Simulation summary

triclinic MoOCl₄ (molybdenum oxide tetrachloride) (P1̄, No. 2)
functional: r²SCAN+rVV10
cell volume: 284.6 Å³
number of formula units Z: 2

Zr8Ni (I4/mmm)
functional: PET-OMat-S (machine-learned potential)
conventional cell volume: 385.1 Å³
number of formula units Z: 2
volume per atom: 21.39 Å³

cubic TaAs (tantalum monoarsenide) (F4̄3m, No. 216)
functional: PBE
volume of the unit cell (8 atoms): 195.7 Å³
volume per atom: 24.47 Å³

monoclinic BaSr₅O₆ (C2/m, No. 12)
functional: HSE06
unit-cell volume: 428.7 Å³
number of formula units Z: 2

cubic CuSnBi (F4̄3m, No. 216)
functional: PET-OMat-S (machine-learned potential)
unit cell volume (Z = 4): 301.2 Å³

monoclinic C₅Cl₈F₄N₂O (C2/c, No. 15)
functional: r²SCAN+rVV10
cell volume: 1360 Å³
number of formula units Z: 4

monoclinic MgO (magnesium monoxide) (Cm, No. 8)
functional: SevenNet-0 (machine-learned potential)
unit cell volume (16 atoms): 196.7 Å³

monoclinic Cu₄SiGeSe₆ (Cm, No. 8)
functional: LDA
volume of the conventional unit cell: 489.4 Å³
number of formula units Z: 2
volume per atom: 20.39 Å³

monoclinic SiSeS (P2₁/c, No. 14)
functional: vdW-DF-cx
volume of the unit cell (12 atoms): 295.4 Å³
volume per atom: 24.62 Å³

tetragonal Ti₂Fe₄AlSb (P4/mmm, No. 123)
functional: BEEF-vdW
cell volume V: 104.0 Å³
number of formula units Z: 1

tetragonal Ba₂Ga₃Al₄Ge (P4̄m2, No. 115)
functional: SG4
unit cell volume (Z = 1): 220.1 Å³

tetragonal LuYRu₂Si₂ (P4mm, No. 99)
functional: HSE06
unit cell volume (6 atoms): 112.2 Å³